Simulation summary

At the PBE+D3 level, CeNi2Al3 (P6/mmm) shows an E$_{f}$ of -0.59 eV atom⁻¹.

At the r²SCAN level, KEu(SO$_{4}$)$_{2}$ (P-3m1, no. 164) shows a net magnetization of 0.50 μB/atom.

At the Hartree-Fock level, Na$_{4}$Y$_{2}$ScInS$_{8}$ (C2/m, no. 12) (+3% biaxial strain in the (100) plane, other dimensions held) shows a median of the optical transition energies of 13.55 eV.

According to r2SCAN+rVV10, C$_{10}$H$_{10}$Cl$_{2}$CuN$_{2}$ (P2$_{1}$/c, no. 14) has an E$_{f}$ of -0.13 eV atom⁻¹.

According to r2SCAN+rVV10, the (201) surface of NdSb2 (Cmce) has a surface energy of 0.85 J m⁻².

At the r2SCAN+rVV10 level, the cubic Ba$_{3}$SnO (111)/hexagonal MoTe$_{2}$ (0001) interface (remark: this method failed a lab check: work of separation) shows a work of separation (WoS) of 0.82 J m⁻².

At the rev-vdW-DF2 level, GaSiTe (R-3m, no. 166) shows a crystal density of 4.63 g/cm³ and a ΔE vs. competing phases of 33 meV/atom.

At the r²SCAN level, the (010) surface of CaAgPO4 (Cmcm) (ending in half a plane of O over Ag) shows an outward displacement of the outermost O atoms relative to the slab centre of -0.20 Å.

According to RPBE, Na$_{2}$W$_{2}$O$_{7}$ (Cmce, no. 64) has an E$_{f}$ of -2.10 eV atom⁻¹. When Na2W2O7 (Cmce) is measured, the formation enthalpy is -2485 kJ/mol, or -2.341 eV/atom.

At the HSE level, MoPt$_{2}$S$_{4}$Te$_{2}$ (C2/m, no. 12) shows a largest atomic spin magnetic moment of 1.693 Bohr magnetons.

At the r2SCAN+rVV10 level, CdGaF$_{5}$·7H$_{2}$O (P-1, no. 2) shows an effective mass of holes in a direction inclined at 30° to [1−11] of 12 m_0 and an effective mass of holes in a direction inclined at 14° to [011] of 29 m_0.

At the r2SCAN+rVV10 level, the tetragonal YSi$_{2}$ (001)/cubic GaP (110) interface (remark: this method failed a lab check: work of separation) shows a work of separation (WoS) of 1.11 J m⁻².